Calculated properties

1. Bi2TiO5 (Pnma): r2SCAN (remark: has imaginary modes) ε∞ 5.32, ionic contribution to the dielectric constant 32.6, refractive index 2.31, birefringence magnitude 0.166, optical reflectivity at photon energies below Eg 0.156, αel 17.2 Å³ per formula unit